Simulation summary

crystal; space group; system; functional; remark; result
X1-lanthanum oxyorthosilicate; -; -; r²SCAN; -; mh* along a 2.7 m0
Ti5Si3(10-10) on a MgTi2O5(001) substrate; -; -; r2SCAN+rVV10 with HSE06 band edges; this method failed a lab check: a barrier's change between two metals on one substrate; "barrier height ΦBn 0.53 eV; barrier height ΦBp 3.92 eV"
Mg5CuAg2; Pbam; -; r²SCAN; -; "ε′(633 nm) -26; imaginary part of the relative permittivity at 633 nm 15"
BiNi2FeO6; R3; -; r2SCAN+U and HSE06; signs depend on the cell's orientation; "d11 0.5 pC/N; d14 -0.2 pC/N; d15 -5.9 pC/N; d22 -1.6 pC/N; d31 -0.2 pC/N; d33 1.6 pC/N"
TiGe2(111)/GeSe(100) interface; -; -; r2SCAN+rVV10; this method failed a lab check: work of separation; interface separation energy 0.50 J/m²
Ni3AgN; Pm-3m; +1.5% (001) biaxial strain; TM; -; average volume per atom 11.0 A^3/atom
monoclinic lanthanum dititanate; -; -; r2SCAN+U; -; net magnetic moment μ 0.00 μB/atom
CuV2Te2O10; P-1; -; r²SCAN; -; VB1–VB2 splitting in the spin channel of the VBM 0.18 eV
Y2AuZn; Pm; -; r²SCAN; -; DOS at EF with SOC 0.66 per eV per atom
Zr2Pd2InBi; I-42d; 300 K; r²SCAN; -; "median mean free path Λ of thermal energy carriers 100 nm; v_median of heat-carrying phonons 2.3 km s⁻¹; median heat-carrier lifetime 34 ps"
Y5Co2Pd; I4/mcm; -; r²SCAN; -; "mean Bader basin volume V_Bader of Y 19.2 Å³; mean Bader basin volume V_Bader of Co 26.4 Å³; mean Bader basin volume V_Bader of Pd 39.5 Å³"
rubidium tetrafluoroaluminate; P4/mbm; -; r²SCAN; -; E(VB) − E(VB−1) 0.00 eV